Calculated properties

compound  symmetry  functional  result
Ag5Sn  R32  r2SCAN-L  cell volume (hexagonal axes, Z = 3) 336.5 Å³
tetragonal Ca₂TaSbO₇  P4̄m2, #115  r²SCAN  cell volume (44 atoms) 561.0 Å³
tetragonal Na₂ZnGe₂Se₆  I4/mcm, #140  PBE  cell volume 1212 Å³; number of formula units Z 4
hexagonal ZrNiGa  P6̄2m, #189  r²SCAN  cell volume 139.9 Å³; number of atoms in the cell 9
trigonal NaYCd₂Te₄  P3̄m1, #164  r2SCAN+rVV10  cell volume (8 atoms) 264.9 Å³; volume per atom 33.11 Å³
Cd4STe3  R3m  LDA  cell volume (hexagonal axes) 737.9 Å³; number of formula units Z 3
cubic K₂AuI  Fm3̄m, #225  SCAN+rVV10  cell volume 540.2 Å³; number of atoms in the cell 16; volume per atom 33.76 Å³
tetragonal TaW₄  I4/m, #87  HSE06  cell volume (Z = 2) 161.7 Å³; volume per atom 16.17 Å³